Formula, Symmetry, System, Method, Remark, Result
LaBi3Te6, "P21/m, monoclinic", "F_Te center, Wyckoff site 2e at 0.97, 0.25, 0.11, growth conditions giving the lowest defect formation energy", r2SCAN+rVV10 with HSE06 band edges, -, "formation energy (charge +1, Fermi level at VBM) 0.50 eV; formation energy (charge -1, Fermi level at VBM) 2.12 eV"
MoTe2, P-6m2, "Nd on Mo's site, site 1a at 0 0 0, in the growth that favours it most", r2SCAN+rVV10 with HSE06 band edges, further charges may be stable, "formation energy (charge +1, Fermi level at VBM) 3.40 eV; formation energy (charge 0, Fermi level at VBM) 3.56 eV; formation energy (charge -1, Fermi level at VBM) 4.01 eV"